Within HSE06+SOC, the Zn0.6875Cd0.3125Se–GaAs0.0625P0.625Sb0.3125 heterointerface (substrate: Ge(110)) is found to have a valence band offset of the first layer with respect to the second layer of -0.905 eV, a calculated band gap of the first layer of 1.893 eV and a calculated band gap of the second layer of 1.511 eV.
Within r²SCAN+rVV10, the (101) surface of CuCd2GaTe4 (I-42m) is found to have a surface formation energy of 0.5 J/m².